DFT results

KCrSnO4 (potassium chromium tin oxide) in Pm was studied in r2SCAN+U, where its total magnetic moment per atom equals 0.00 Bohr magnetons per atom.
Within DFT (r2SCAN), MnP-type MoAs in Pnma is found to have a ħω_ph at 50% of cumulative ρ(77 K) of 14 meV.
Sc4SeS5 in C2/m (at 300 K) was studied in DFT (r2SCAN), where its median speed of heat-carrying phonons along the highest-κ direction equals 2.2 km s⁻¹ and its median lifetime of phonons carrying heat along the best-conducting direction equals 7.8 ps.
The (0001) face of Ag3NSeO3 in R3c (outermost layer a half-occupied layer of Ag, subsurface Se, from the bulk band edges) was studied in DFT (r2SCAN), where its surface electron affinity (EA) equals 4.65 eV.